DFT-HSE06 predicts that interstitial Si in BaSiO3 (space group R-3m) (remark: further charges may be stable) has a transition level above valence band (+4/+2) of 1.52 eV, a transition level below conduction band (+4/+2) of 3.79 eV, a transition level above valence band (+2/0) of 3.96 eV and a transition level below conduction band (+2/0) of 1.35 eV.